Calculated properties

[DFT (r2SCAN)] BaRh2P2 [I4/mmm]: elastic compliance S33 at 0 K = 10.8 1/TPa
[DFT (r2SCAN)] hexagonal perovskite Ba5Nb4O15: sum of the elastic compliance constants s11 and s12 at 0 K = 3.84 1/TPa, elastic compliance S13 at 0 K = -1.42 1/TPa, elastic compliance S33 at 0 K = 6.46 1/TPa